TiNbO3N (space group Imm2) was studied in r²SCAN, where its magnetic moment equals 0.00 μB per formula unit.

Within r²SCAN, Fe2V2O7 (space group P-1) is found to have a magnetic moment per formula unit of 8.00 μB.

Ni2FeS3 (space group P63/mcm) was studied in r²SCAN, where its net moment equals 0.00 μB/formula unit.

Within r²SCAN, Ta2ReTc (space group Fm-3m) is found to have a total spin moment per formula unit of 0.00 μB.